Calculated properties

At the r2SCAN+SOC level, Zn2HgSbI3 [No. 6] shows a unit cell volume of 265.5 Å³, a number of formula units Z of 1 and a volume per atom of 37.92 Å³.
At the DFT-r2SCAN level, Cs2As4O7 [No. 5] shows a unit cell volume of 551.2 Å³ and a number of atoms in the cell of 26.
At the DFT-r2SCAN level, Ga2Al2AsP3 [No. 156] shows a unit cell volume of 168.1 Å³ and a number of formula units Z of 1.
At the optPBE-vdW level, BaTlSCl [No. 160] shows a unit cell volume (hexagonal axes, 12 atoms) of 420.0 Å³ and a volume per atom of 35.00 Å³.
According to DFT-r2SCAN, AgZnVSO3 [P1] has a unit cell volume of 118.1 Å³ and a number of atoms in the cell of 7.
According to SevenNet-0 (machine-learned potential), Ru2NiAgAl4 [R-3m] has a unit cell volume (hexagonal axes) of 331.4 Å³ and a number of formula units Z of 3.
At the r2SCAN+rVV10 level, AuSbO2 [Cmcm] shows a unit cell volume of 243.2 Å³ and a number of atoms in the cell of 16.
At the DFT-r2SCAN level, W3Mo9Ge4 [No. 6] shows a unit cell volume (16 atoms) of 241.3 Å³.
At the PET-MAD-S 1.6 (machine-learned potential) level, Hf4Ag3PdCu4 [No. 38] shows a unit cell volume (24 atoms) of 397.2 Å³.
According to BEEF-vdW, cubic BAs [F-43m] has a unit cell volume (8 atoms) of 112.3 Å³.
At the DFT-r2SCAN level, Ag5Au4Al [No. 83] shows a unit cell volume (10 atoms) of 170.8 Å³.
According to vdW-DF-cx, PbF4 [I4/mmm] has a unit cell volume (10 atoms) of 154.6 Å³ and a volume per atom of 15.46 Å³.
According to DFT-r2SCAN, Y3Pd2Si3 [No. 63] has a unit cell volume (Z = 4) of 628.5 Å³ and a volume per atom of 19.64 Å³.
At the rigid-ion Morse (force field) level, MgZn3O4 [No. 139] shows a unit cell volume of 146.7 Å³ and a number of atoms in the cell of 16.
According to MACE-MPA-0+D3(BJ) (machine-learned potential), In2GaAl3N6 [No. 8] has a unit cell volume (24 atoms) of 291.1 Å³.
According to DFT-PBE, Nb2AlGa5 [No. 65] has a unit cell volume of 256.0 Å³ and a number of atoms in the cell of 16.
According to MACE-MPA-0 (machine-learned potential), Sc2BiAlO6 [No. 146] has a unit cell volume (hexagonal axes, Z = 3) of 359.5 Å³.
At the bond-order (force field) level, Cd4SeTe3 [No. 9] shows a unit cell volume of 1034 Å³ and a number of formula units Z of 4.
At the DFT-r2SCAN level, K3YV2O8 [P-3m1] shows a unit cell volume of 228.2 Å³, a number of atoms in the cell of 14 and a volume per atom of 16.30 Å³.
According to DFT-PBEsol, Na3Sc2AlSb3H3 [R3] has a unit cell volume (hexagonal axes) of 786.5 Å³ and a number of formula units Z of 3.
According to r2SCAN+rVV10, In4NP3 [No. 38] has a unit cell volume of 363.5 Å³ and a number of formula units Z of 2.
At the r2SCAN+U level, K2Co2PdO6 [No. 12] shows a unit cell volume (Z = 2) of 270.8 Å³ and a volume per atom of 12.31 Å³.
According to DFT-r2SCAN, epsilon-TaN [No. 189] has a unit cell volume (Z = 3) of 68.14 Å³ and a volume per atom of 11.36 Å³.
According to optB88-vdW, V2Ni [No. 164] has a unit cell volume (Z = 2) of 75.02 Å³.
At the DFT-r2SCAN level, PbZnSnSe4 [No. 82] shows a unit cell volume of 440.9 Å³ and a number of atoms in the cell of 14.
At the DFT-PBE level, MgNi2Ga [No. 225] shows a unit cell volume (Z = 4) of 208.2 Å³.
According to DFT-PBE, Ba2CuS3 [No. 174] has a unit cell volume (Z = 1) of 213.4 Å³.
According to MACE-MPA-0 (machine-learned potential), MgSc3C [No. 65] has a unit cell volume of 391.2 Å³, a number of atoms in the cell of 20 and a volume per atom of 19.56 Å³.
According to DFT-PBE, Rb2Mn7S8 [No. 21] has a unit cell volume of 783.4 Å³ and a number of formula units Z of 2.
According to DFT (LDA), Au2Cl3 [No. 167] has a unit cell volume (hexagonal axes) of 642.1 Å³ and a number of atoms in the cell of 30.
At the DFT-PBEsol level, MgCdHgS3 [Imm2] shows a unit cell volume (Z = 2) of 289.8 Å³.
According to DFT (LDA), ZrCuIn [No. 194] has a unit cell volume of 103.9 Å³ and a number of formula units Z of 2.